First-principles data

| Formula | Space group | Functional | Result |
|---|---|---|---|
| Al1 As4 Ga1 Ge1 Hg1 | P4̄2₁m, #113 | HSE | computed energy band gap 0.86 eV |
| Rb4(O2)3 | Fdd2 | HSE | computed bandgap Eg for a single spin orientation 4.83 eV |